compound, space group, case, method, remark, result, observed
YBiO3, Pnma, Fe on Y's site, r2SCAN with HSE06 band edges, further charges may be stable, zero phonon line (hole capture at charge -1) 2.12 eV; relaxation energy (hole capture at charge -1) 0.80 eV; mean phonon energy (hole capture at charge -1) 52 meV; emission peak if radiative (hole capture at charge -1) 1.32 eV; emission width at 300 K (hole capture at charge -1) 0.55 eV, -
hexagonal WSe2, P-6m2, hole transport, HSE06 with spin–orbit coupling, -, Seebeck coefficient at 300 K (doping 1e+18 per cm³) 526 μV/K; Seebeck coefficient at 300 K (doping 1e+19 per cm³) 330 μV/K; Seebeck coefficient at 300 K (doping 1e+20 per cm³) 148 μV/K; Seebeck coefficient at 300 K (doping 1e+21 per cm³) 34 μV/K, -
tetragonal VMnMgF6, P42nm, -, r2SCAN+U, -, density 3.71 g/cm³; energy above competing phases 5 meV/atom, -
PdVS2, P-6m2, "(10-11) surface, ending in Pd over S and, on the other side, ending in V over S", DFT (r2SCAN), -, mean surface energy 1.11 J/m²; mean tensile surface stress averaged over directions 1.1 N/m, -
ilmenite-type SnMgO3, -, at 600 K, DFT (r2SCAN), -, lattice thermal conductivity (a) 6.3 W/(m K); lattice thermal conductivity (b) 6.3 W/(m K); lattice thermal conductivity (c) 5.9 W/(m K), -
P63/mmc Tb(10-10) on I4/mmm Ba3In2O6(001), -, -, r2SCAN+rVV10 with HSE06 band edges, this method failed a lab check: a barrier's change between two metals on one substrate; 4f levels left out, electron barrier -0.550 eV; hole barrier 2.67 eV, -
tetragonal Cu2BaTe2, I4/mmm, -, hybrid DFT (HSE06), -, calculated band gap 0.77 eV, -
orthorhombic Rh3Sr2Sb4(0 0 1) surface, Fmmm, 13.3 Å film, DFT-PBEsol, -, density of states within about 0.2 eV of the Fermi level 0.581 states/eV per atom, -
orthorhombic Al5TaTi2, Pmm2, -, rev-vdW-DF2, -, formation energy -0.36 eV per atom, -
monoclinic Al3AsS3, Cm, -, hybrid DFT (HSE06), -, density 2.657 g/cm³; mean distance to the nearest neighbour 2.257 Å; lattice constant a 12.78 Å; lattice constant b 3.765 Å; lattice constant c 6.633 Å; β of the conventional cell 99.24 °, -
tetragonal Sc5GeTe4, I4/m, -, PET-MAD-S 1.6 (machine-learned potential), -, volume 24.7 Å³ per atom, -
orthorhombic Cu2TeS, Cmc21, -, DFT-PBEsol, -, volume 19.7 Å³ per atom, -
LaNiSb, F-43m, "(111) surface, ending in La over Ni, from the bulk band edges", hybrid DFT (HSE06), -, surface ionization energy 2.80 eV, -
trigonal Cd2V4C3, P-3m1, -, DFT (r2SCAN), -, density 7.14 g/cm³; energy above competing phases 70 meV/atom; cohesive energy 5.27 eV/atom; states at Fermi level 0.53 per eV per atom, -
MnRu5, Cm, -, DFT (r2SCAN), -, formation energy -0.01 eV per atom, -
monoclinic AgLiF2, C2/m, -, DFT (r2SCAN), -, electron effective mass 1.10 electron masses, -
ZnTe, F-43m, interstitial Zn, r2SCAN+rVV10 with HSE06 band edges, -, emission width at 300 K (hole capture at charge 0) 0.23 eV, -
Ag2PTeSe4, P1, -, r2SCAN+rVV10, -, elastic constant (C11) 47.9 GPa; elastic constant (C12) 23.2 GPa; elastic constant (C13) 21.5 GPa; elastic constant (C22) 55.4 GPa; elastic constant (C23) 27.2 GPa; elastic constant (C33) 47.3 GPa, -
orthorhombic Be2Te7Cl6, Pnnm, "S-for-Cl substitution (S(Cl)), site 8h at 0.14 0.15 0.15", r2SCAN+rVV10 with HSE06 band edges, -, zero phonon line (electron capture at charge 0) 1.23 eV; relaxation energy (electron capture at charge 0) 0.52 eV; mean phonon energy (electron capture at charge 0) 13 meV; lower bound on the Huang Rhys factor (electron capture at charge 0) 39.5; classical barrier to nonradiative capture (electron capture at charge 0) 0.25 eV; emission peak if radiative (electron capture at charge 0) 0.71 eV, -
tetragonal Bi2Mn2Ba, I4/mmm, -, DFT (r2SCAN), -, Curie Weiss temperature -1500 K; fastest magnon speed 27 km/s, -
monoclinic Ga2TlRbI4, P2/m, -, hybrid DFT (HSE06), -, calculated band gap 2.53 eV, -
Mg3Sc6O, R-3m, "neutral Sc vacancy (site 2 of 2), 40-atom cell", DFT-PBEsol, -, density of states within about 0.4 eV of the Fermi level 1.263 states/eV per atom, -
LaPdAs, P-6m2, -, DFT (r2SCAN), -, interband ε2 (3 eV) 13; interband ε2 (5 eV) 10, -
triclinic K2CdCr2O8·2H2O, P-1, mobile electrons, r2SCAN with spin–orbit coupling, -, highest power factor over relaxation time (300 K) 8.6 ×10¹⁰ W/(m K² s); highest power factor over relaxation time (600 K) 9.5 ×10¹⁰ W/(m K² s); highest power factor over relaxation time (900 K) 8.8 ×10¹⁰ W/(m K² s), -
DyCuW2O8, P-1, -, r2SCAN with spin–orbit coupling, "The undoped crystal's own electrons and holes change the coefficient by 10 μV/K or more up to 10¹⁸ per cm³ at 900 K, and the second set's often at heavier doping and lower temperature too. Those values hang on the gap, and on giving electrons and holes the same relaxation time. r2SCAN usually makes a gap too narrow. In the DFT code and without spin-orbit coupling, HSE06 gives these bands a gap of 2.37 eV", undoped Seebeck coefficient with scattering by density of states (600 K) -776 μV/K; undoped Seebeck coefficient with scattering by density of states (900 K) -565 μV/K, -
double perovskite MoFeSr2O6(1 0 0) surface, I4/m, 5.5 Å film, DFT (LDA), -, calculated band gap 0.00 eV, "bulk MoFeSr2O6 (tetragonal double perovskite, I4/m): band gap = 0 eV (metallic, no gap)"
monoclinic GdHCl2, P21/m, -, r2SCAN+rVV10, -, magnetic moment 0.00 μB per atom, -
monoclinic Bi2Ba2O2Te3, C2/m, at 600 K, r2SCAN+rVV10, -, lattice thermal conductivity within one 100 nm grain (a) 0.42 W/(m K); lattice thermal conductivity within one 100 nm grain (b) 1.1 W/(m K); lattice thermal conductivity within one 100 nm grain (c) 0.50 W/(m K), -
orthorhombic InAc2LiS5, Cmc21, -, DFT (r2SCAN), -, "electrons per atom (filled shells, In 5s) 0.9; band centre from the valence band top (filled shells, In 5s) -6.24 eV; electrons per atom (filled shells, In 5p) 1.6; electrons per atom (filled shells, Ac 6d) 1.7; electrons per atom (filled shells, Ac 5f) 0.5; band centre from the valence band top (filled shells, Ac 5f) -2.84 eV", -
amorphous 67.2Al2O3·27.6HfO2·5.2Ta2O5, -, -, r2SCAN+rVV10, a learned potential made the glass, density 4.98 g/cm³, -
rhombohedral GaFe3Er2, R-3m, -, DFT (r2SCAN), 4f levels left out, calculated band gap 0.00 eV, -
rhombohedral TiBaF6, R-3m, Al-for-Ti substitution (Al(Ti)), r2SCAN with HSE06 band edges, further charges may be stable, unpaired electrons (charge 0) 1; unpaired electrons (charge -1) 0.00, -